Calculated properties

Task: estimate the r2SCAN result for Ir1 Pt1 W1 [Imm2].
Answer: single-crystal elastic constant C11 620 GPa, single-crystal elastic constant C12 263 GPa, single-crystal elastic constant C13 130 GPa, single-crystal elastic constant C22 516 GPa, single-crystal elastic constant C23 273 GPa and single-crystal elastic constant C33 538 GPa

Q: What does r2SCAN give for Rh4 Y11 Zn9 [Cmmm]?
A: The maximum ρλ over the transport axes is 47.8 ×10⁻¹⁶ Ω m².

Task: estimate the revTPSS result for Ba3 Ga1 O1 [Pm3̄m] (remark: doubtful: it includes the strain energy of another functional's geometry).
Answer: ΔE_f -1.18 eV/atom

Task: estimate the r²SCAN+rVV10 result for C₁₁H₁₀O₃N₂S [Cm].
Answer: single-crystal elastic constant C44 1.3 GPa, single-crystal elastic constant C55 12.8 GPa, single-crystal elastic constant C66 2.8 GPa, single-crystal elastic constant C15 8.5 GPa, single-crystal elastic constant C25 -2.0 GPa and single-crystal elastic constant C35 1.2 GPa

Task: estimate the DD-RSH-CAM result for Li incorporated on the Zn sublattice (Li_Zn) in S3 Sr2 Zn1 [Pnma].
Answer: (+/-) charge transition level above the VBM 1.00 eV and (+/-) charge transition level below the CBM 3.07 eV

Q: What does HSE06 + spin-orbit coupling give for n-type carriers in tetragonal thallium indium ditelluride [I4/mcm]?
A: The maximum power factor per unit relaxation time (PF/τ) at 300 K is 12 ×10¹⁰ W/(m K² s), the maximum power factor per unit relaxation time (PF/τ) at 600 K is 35 ×10¹⁰ W/(m K² s) and the maximum power factor per unit relaxation time (PF/τ) at 900 K is 58 ×10¹⁰ W/(m K² s).

Task: estimate the r2SCAN result for Ba2 In1 Te5 Y1 [Cmc2₁] (remark: signs depend on the cell's orientation).
Answer: frequency-doubling coefficient d31 -67.3 pm/V, frequency-doubling coefficient d32 15.3 pm/V and frequency-doubling coefficient d33 5.31 pm/V

Q: What does r2SCAN give for LaGa2Al2 [I4/mmm]?
A: The interband imaginary permittivity ε″ at 3 eV is 22 and the interband imaginary permittivity ε″ at 5 eV is 8.3.

Q: What does SG4 give for Hg4 S1 Se4 Te1 Zn2 [Cm] (1 + 1 superlattice)?
A: The ΔE_f is -0.29 eV/atom.

Q: What does r²SCAN+rVV10 give for amorphous (ZnO)₀.₄₃₄(SnO₂)₀.₄₂₃(In₂O₃)₀.₁₄₃ (remark: a learned potential made the glass)?
A: The mass density (ρ) is 6.42 g/cm^3.

Task: estimate the PBEsol+DMFT result for In2 Ni2 Sb1 [P3̄m1] (on the lattice of Au2In2Sb).
Answer: maximum dynamically screened moment of a d shell in the paramagnetic state 0.077 Bohr magnetons, maximum equal-time d-shell moment 0.966 Bohr magnetons and ratio of the quasiparticle effective mass to the band mass 1.302

Task: estimate the r²SCAN with HSE06's shift result for amorphous (SiO₂)₀.₇₁₈(Y₂O₃)₀.₂₃₁(Al₂O₃)₀.₀₅₁ (remark: a learned potential made the glass).
Answer: calculated band gap energy by the Tauc method 6.412 eV and n(633 nm) 1.701